Calculated properties

1. PbTiO$_{3}$/NaSbO$_{3}$ heterojunction on SrTiO$_{3}$(001): a dielectric-dependent hybrid with spin–orbit coupling hole barrier from the first layer into the second 1.96 eV, computed first layer's gap 2.41 eV, computed second layer's gap 3.31 eV
2. β-Al$_{1.25}$Ga$_{0.75}$O$_{3}$/β-Al$_{1.25}$In$_{0.25}$Ga$_{0.5}$O$_{3}$ heterojunction on β-Ga$_{2}$O$_{3}$(010): a dielectric-dependent hybrid with spin–orbit coupling (remark: this method failed a lab check: barrier for holes) hole barrier from the first layer into the second 0.072 eV
3. GaAs0.0625P0.3125Sb0.625/AlP on In0.018Ga0.982As(110): HSE06 with spin–orbit coupling hole barrier from the first layer into the second 1.57 eV, computed second layer's gap 2.04 eV
4. Al$_{0.25}$Ga$_{0.75}$Sb/Cd$_{0.375}$Mg$_{0.625}$S$_{0.0625}$Se$_{0.6875}$Te$_{0.25}$ heterojunction on GaSb(110): HSE06 with spin–orbit coupling hole barrier from the first layer into the second 1.613 eV, computed first layer's gap 0.886 eV, computed second layer's gap 2.169 eV
5. InAs/Hg$_{0.3125}$Cd$_{0.6875}$S$_{0.375}$Se$_{0.625}$ heterojunction on InAs(110): HSE06 with spin–orbit coupling hole barrier from the first layer into the second 0.722 eV, computed first layer's gap 0.300 eV, computed second layer's gap 0.973 eV
6. Al0.25Ga0.75N/AlN on Al0.625Ga0.375N(10−10): HSE06 with spin–orbit coupling (remark: this method failed a lab check: barrier for holes) hole barrier from the first layer into the second 0.697 eV
7. BaHf$_{0.25}$Ge$_{0.75}$O$_{3}$/YGa$_{0.25}$Lu$_{0.75}$O$_{3}$ heterojunction on BaHf$_{0.25}$Ge$_{0.75}$O$_{3}$(001): a dielectric-dependent hybrid with spin–orbit coupling hole barrier from the first layer into the second -0.451 eV, computed first layer's gap 3.598 eV, computed second layer's gap 5.941 eV
8. Hg$_{0.125}$Cd$_{0.3125}$Mg$_{0.5625}$S$_{0.75}$Te$_{0.25}$/InP heterojunction on InP(110): HSE06 with spin–orbit coupling hole barrier from the first layer into the second -0.485 eV, computed first layer's gap 1.962 eV, computed second layer's gap 1.384 eV